1. BrCdI [No. 156]: r2SCAN+rVV10 electron effective mass m_n* (density of states) 0.27 m_e, effective density of states in the conduction band at 300 K 3.5e+18 per cm³, energy separation between the two lowest conduction bands 2.43 eV, effective mass of holes 1.3 m_e, m_h* (DOS) 3.7 m_e, valence-band effective DOS at 300 K 1.8e+20 per cm³
2. InTi2 [No. 63], -1.5% biaxial strain in the (001) plane: r2SCAN meta-GGA a-axis length 3.086 Å, lattice parameter b 14.33 Å, unit-cell parameter c 4.876 Å, ρ 6.484 g/cm^3, mean NN distance 2.772 Å, min. In–1NN distance 2.839 Å
3. AsOSbSr4 [No. 107], at 300 K: r2SCAN+rVV10 median mean free path of heat-carrying phonons 24 nm, median v_g (heat carriers) 2.4 km s⁻¹, median phonon lifetime (heat-carrying modes) 8.5 ps
4. Hf4SnC2S [P-6m2]: r2SCAN meta-GGA Hf 5d contribution to N(E_F) in states per eV per Hf atom 0.48, Sn 5s contribution to N(E_F) in states per eV per Sn atom 0.052, Sn 5p contribution to N(E_F) in states per eV per Sn atom 0.36, C 2p contribution to N(E_F) in states per eV per C atom 0.070, S 3p contribution to N(E_F) in states per eV per S atom 0.043